Simulation summary

[r²SCAN] vacancy-ordered double perovskite Rb₂PtCl₆ (remark: without LO-TO splitting): highest phonon wavenumber at q = 0 (without LO–TO splitting) = 338 cm^-1
[GGA-PBEsol] ZnPd₂In (space group P4/mmm, no. 123) (remark: without LO-TO splitting): highest phonon wavenumber at q = 0 (without LO–TO splitting) = 189 cm^-1
[r2SCAN+rVV10] KCeS2 (space group R-3m) (remark: without LO-TO splitting): highest phonon wavenumber at q = 0 (without LO–TO splitting) = 250 cm^-1
[HSEsol] Lu₃FeSb (space group P4/mmm, no. 123), on the lattice of La3FeSb (remark: without LO-TO splitting): highest phonon wavenumber at q = 0 (without LO–TO splitting) = 167 cm^-1
[HSE] antiperovskite La₃InO, +2.25% uniaxial strain along [110] (remark: without LO-TO splitting): highest phonon wavenumber at q = 0 (without LO–TO splitting) = 341 cm^-1
[MACE-MPA-0 (machine-learned potential)] Nb₃Fe (space group Fm3̄m, no. 225) (remark: without LO-TO splitting): highest phonon wavenumber at q = 0 (without LO–TO splitting) = 234 cm^-1
[GGA-PBEsol] high-pressure UO₃, +5.4% shear strain between [100] and [010] (remark: without LO-TO splitting): highest phonon wavenumber at q = 0 (without LO–TO splitting) = 781 cm^-1
[GGA-PBEsol] YZn₃Al₂ (space group P6/mmm, no. 191) (remark: without LO-TO splitting): highest phonon wavenumber at q = 0 (without LO–TO splitting) = 344 cm^-1
[GGA-PBEsol] B₅N₃PAs (space group Imm2, no. 44), +3% biaxial strain in the (100) plane (remark: without LO-TO splitting): highest phonon wavenumber at q = 0 (without LO–TO splitting) = 973 cm^-1
[r²SCAN] LaYV₂O₈ (space group I4̄m2, no. 119), at 12 GPa (remark: without LO-TO splitting): highest phonon wavenumber at q = 0 (without LO–TO splitting) = 971 cm^-1
[r²SCAN] Ba₃SrP₂N₆ (space group P3̄m1, no. 164) (remark: has imaginary modes; without LO-TO splitting): highest phonon wavenumber at q = 0 (without LO–TO splitting) = 1089 cm^-1
[r2SCAN+rVV10] C₂₀H₂₀CoN₂O₈ (space group P1̄, no. 2) (remark: without LO-TO splitting): highest phonon wavenumber at q = 0 (without LO–TO splitting) = 3557 cm^-1
[HSE] Ba₂AuIn₃ (space group Cm, no. 8) (remark: without LO-TO splitting): highest phonon wavenumber at q = 0 (without LO–TO splitting) = 140 cm^-1
[r²SCAN] C15 TiCr₂ (remark: without LO-TO splitting): highest phonon wavenumber at q = 0 (without LO–TO splitting) = 410 cm^-1
[HSE] W2CrFe (space group Fm-3m), on the lattice of Ta2CrFe (remark: without LO-TO splitting): highest phonon wavenumber at q = 0 (without LO–TO splitting) = 272 cm^-1
[MACE-MPA-0 (machine-learned potential)] Al4Pb (space group I4/m) (remark: without LO-TO splitting): highest phonon wavenumber at q = 0 (without LO–TO splitting) = 201 cm^-1